First-principles data

At the PET-OMat-S (machine-learned potential) level, InAl2P2Bi (space group I-4m2) shows a formation energy of -0.19 eV per atom. According to r²SCAN, Sc4AgInGa2 (space group R-3m) has a formation energy of -0.51 eV per atom. At the r²SCAN level, BaPdBN (space group P4/nmm) shows a formation energy of -0.89 eV per atom. According to r²SCAN, Ru2FeGa (space group P4/mmm) has a formation energy of -0.18 eV per atom. At the r²SCAN level, V3C2 (space group P2_1/m) shows a formation energy of -0.53 eV per atom. At the r²SCAN level, La6Mg4Pd13 (space group Im-3m) shows a formation energy of -0.81 eV per atom. At the r²SCAN level, MgTi4GaC2 (space group P-6m2) shows a formation energy of -0.69 eV per atom. According to r²SCAN, MnNi (space group I4_1/amd) has a formation energy of -0.21 eV per atom. According to HSE06, ordered CuGeS0.5Te1.5 (space group R3m) has a formation energy of 0.00 eV per atom. At the PET-OMat-S (machine-learned potential) level, Hf2ZrCN2 (space group I4mm) shows a formation energy of -1.58 eV per atom. At the HSE06 level, Hg4SrAs2 (space group R-3m) (remark: doubtful: it includes the strain energy of another functional's geometry) shows a formation energy of -0.19 eV per atom. At the r2SCAN+U level, Na3Cu(AsO4)(CO3) (space group P2_1/m) shows a formation energy of -1.73 eV per atom. According to r²SCAN, TaBe2 (space group Fd-3m) has a formation energy of -0.22 eV per atom. According to r²SCAN, Ba3Sr3NbO8 (space group R-3m) has a formation energy of -2.88 eV per atom. According to r2SCAN+rVV10, bismuth(III) sulfate (space group C2/c) has a formation energy of -1.52 eV per atom. In experiments on Bi2(SO4)3 (phase not stated), the formation enthalpy is -2544.3 kJ/mol, or -1.5512 eV/atom (298 K). According to LDA, Ag5Sn (space group R32) (remark: doubtful: it includes the strain energy of another functional's geometry) has a formation energy of 0.00 eV per atom.